We ran r2SCAN+rVV10 on RbCuAu2S2 [C2/m] and found that its ⟨V_Bader⟩(Rb) is 27.3 Å3, its ⟨V_Bader⟩(Cu) is 16.2 Å3, its ⟨V_Bader⟩(Au) is 28.4 Å3 and its ⟨V_Bader⟩(S) is 25.6 Å3.